Formula	Symmetry	Theory	Remark	Result
TaAu3	P-6m2	r²SCAN	-	unit cell volume 70.63 Å³; number of formula units Z 1
Cs2 H1 I1 Se1	P21/m	PBEsol	-	volume of the conventional unit cell 415.7 Å³; number of formula units Z 2; volume per atom 41.57 Å³
weberite-type La3NbO7	Pnma	r²SCAN	-	unit cell volume (44 atoms) 666.2 Å³; volume per atom 15.14 Å³
Bi1 Ga4 Sb3	P-43m	PBE	-	unit cell volume 246.8 Å³; number of formula units Z 1
Mn3 Pt4	I4/mmm	PBE	-	unit cell volume (Z = 2) 206.2 Å³
Nb2C (niobium hemicarbide)	R-3m	PBEsol	-	cell volume (hexagonal axes) 125.1 Å³; number of formula units Z 3
coesite (silicon(IV) oxide)	C2/c	non-SCC DFTB (tight binding)	-	cell volume V (Z = 16) 528.7 Å³
B3 Co7 Er2	P6/mmm	PBE	-	unit cell volume 275.0 Å³; number of formula units Z 2; volume per atom 11.46 Å³
C32H30O8S2	P-1	PET-OMat-S+D3(BJ) (machine-learned potential)	doubtful: the cell isn't fully relaxed	cell volume V 683.0 Å³; number of atoms in the cell 72
Lu3 Os8 Sc1	P3m1	PBEsol	-	cell volume V 202.1 Å³; number of atoms in the cell 12
Na3MnAgBi2	C2	r2SCAN+rVV10	-	unit cell volume 731.6 Å³; number of formula units Z 4
C1 Cr1 Ta1	Pmmn	r²SCAN	-	conventional cell volume 369.6 Å³; number of atoms in the cell 30
Ga8 N3 Sb5	P3m1	r²SCAN	-	unit cell volume 350.6 Å³; number of formula units Z 1; volume per atom 21.91 Å³
CuAu-ordered Ga2AsP	P-4m2	PBEsol	-	unit cell volume 85.32 Å³; number of formula units Z 1
Mn3GaN (manganese gallium nitride)	Pm-3m	PBEsol	-	conventional cell volume 51.72 Å³; number of formula units Z 1; volume per atom 10.34 Å³
In1 Sc6 Zn5	Cmmm	N12	-	unit cell volume 452.4 Å³; number of formula units Z 2
Cs1 Fr1 H2 Pt1	Cmcm	r²SCAN	-	unit cell volume (20 atoms) 542.3 Å³
Ge2 Li5 Zn2	P-3m1	r²SCAN	-	unit cell volume 128.0 Å³; number of atoms in the cell 9
B1 Mg1 Ni3	Pm-3m	vdW-DF2	-	cell volume V (5 atoms) 61.52 Å³; volume per atom 12.30 Å³
W	Im-3m	LAK	-	cell volume V 32.31 Å³; number of atoms in the cell 2
Ba1 O2 Sr1	P-3m1	r²SCAN	-	unit cell volume 149.6 Å³; number of formula units Z 2; volume per atom 18.70 Å³
Cu1 Ru1 Sn1	P4/nmm	MS-B86bl	-	volume of the unit cell 91.34 Å³; number of formula units Z 2
Bi4 La5 Sb1	Immm	PBEsol	-	volume of the conventional unit cell (20 atoms) 697.1 Å³
Cd1 Hg3 Se8 Zn4	P3m1	Stillinger-Weber (force field)	-	conventional cell volume 403.7 Å³; number of formula units Z 1; volume per atom 25.23 Å³